Calculated properties

Calculations on LuSbO4 (P21/c) with MACE-MPA-0 (machine-learned potential) yield a unit-cell volume of 297.4 Å³, a number of atoms in the cell of 24 and a volume per atom of 12.39 Å³.

Calculations on ordered Sn0.8Ge0.2Te (I4/mmm) with PET-OMAD-S (machine-learned potential) yield a unit-cell volume of 598.0 Å³ and a number of atoms in the cell of 20.

Calculations on In2GaAlP4 (R3m) with PBE+D3(BJ) yield a unit-cell volume (hexagonal axes) of 552.2 Å³ and a number of formula units Z of 3.

Calculations on InGaBAlP4 (Pm) with GFN1-xTB (tight binding) yield a unit-cell volume of 163.0 Å³ and a number of formula units Z of 1.

With r2SCAN+rVV10, we obtain for silver antimony telluride (P-421m) a unit-cell volume of 245.8 Å³ and a number of atoms in the cell of 8.

Calculations on Tm3NiAl3Si2 (P-62m) with r2SCAN+rVV10 yield a unit-cell volume (9 atoms) of 160.8 Å³ and a volume per atom of 17.87 Å³.

With r2SCAN+U, we obtain for Li2CaPuCl8 (P-1) a unit-cell volume (12 atoms) of 329.9 Å³ and a volume per atom of 27.49 Å³.

With AM05, we obtain for trigonal lithium niobate a unit-cell volume (hexagonal axes, Z = 6) of 320.8 Å³.

With GFN1-xTB (tight binding), we obtain for silver (Fm-3m) a unit-cell volume of 75.69 Å³, a number of atoms in the cell of 4 and a volume per atom of 18.92 Å³.

With r2SCAN-L, we obtain for Ca2HgSi (Fm-3m) a unit-cell volume (Z = 4) of 398.3 Å³.

Calculations on CTeO5 (C2/c) with r2SCAN+rVV10 yield a unit-cell volume (Z = 4) of 354.5 Å³ and a volume per atom of 12.66 Å³.

Calculations on Sr2ZrPt3Sb4 (P-4m2) with AM05 yield a unit-cell volume of 237.8 Å³ and a number of atoms in the cell of 10.

Calculations on BiSbTe2Br2 (Pm) with r2SCAN+D3(BJ) yield a unit-cell volume of 210.5 Å³ and a number of formula units Z of 1.

Calculations on Al4PAsSb2 (Amm2) with r2SCAN+D4 yield a unit-cell volume of 401.6 Å³ and a number of atoms in the cell of 16.

With r2SCAN, we obtain for Nb2CuAl5 (P4/mmm) a unit-cell volume (Z = 1) of 124.7 Å³.

With PBE, we obtain for tungsten(VI) oxide (Pnma) a unit-cell volume of 227.5 Å³ and a number of formula units Z of 4.

With SevenNet-l3i5 (machine-learned potential), we obtain for MgBe2Zn2S5 (R3m) a unit-cell volume (hexagonal axes, 30 atoms) of 551.6 Å³.

Calculations on ZnThN2 (P63/mmc) with r2SCAN yield a unit-cell volume of 146.0 Å³ and a number of formula units Z of 2.

With r2SCAN+D3(BJ), we obtain for BaSr4N2Se2 (C2/m) a unit-cell volume of 484.9 Å³ and a number of formula units Z of 2.

With r2SCAN, we obtain for GaBN2 (P3m1) a unit-cell volume (4 atoms) of 34.54 Å³.

With AM05, we obtain for Pd2Si3 (P63/mmc) a unit-cell volume (Z = 2) of 154.7 Å³.

With r2SCAN, we obtain for WFeRuZn (F-43m) a unit-cell volume of 216.8 Å³ and a number of atoms in the cell of 16.

With r2SCAN+U, we obtain for BaCeInBr6 (P-31c) a unit-cell volume (18 atoms) of 747.5 Å³ and a volume per atom of 41.53 Å³.

With PBEsol, we obtain for PbSnTe2 (R-3m) a unit-cell volume (hexagonal axes) of 387.2 Å³ and a number of atoms in the cell of 12.